Crystal	Symmetry	System	Method	Result
Bi4V2O11 (bismuth vanadium oxide)	Cm, monoclinic	-	r²SCAN	frequency of the strongest IR mode 750 cm-1; maximum IR mode intensity 3121 km/mol; total infrared absorption intensity 19801 km/mol; highest polar LO phonon frequency 971 cm-1
α-Al2O3	R-3c, rhombohedral	Zr_Al–C_Al pair	HSE	metastable (2+/1+) defect level above the top of the valence band 4.34 eV; metastable (2+/1+) defect level below the bottom of the conduction band 3.77 eV
C8H6BrN3O2	P-1	+2.4% biaxial strain in the (001) plane, other dimensions held	HSE06+D3(BJ)	theoretical Eg^dir 4.057 eV
beta-PaH3	Pm-3n	(100) surface, ending in 2 H over Pa	r²SCAN	vacuum work function 2.93 eV
Mn3O2F4	P21/c	-	r²SCAN+U	normalized volume derivative of the magnetic moment, (V/M)(dM/dV) 0.11
Ag2CuAl	Pmmm	-	LDA	formation energy per atom -0.05 eV atom⁻¹
Sc4Pt2CuZn	R-3m	(11-20) surface, 6.9 Å film	GGA-PBEsol	surface energy per unit area 1.40 J/m2
Ag3In	I4/mmm	-	r²SCAN	N(EF) 0.27 per eV per atom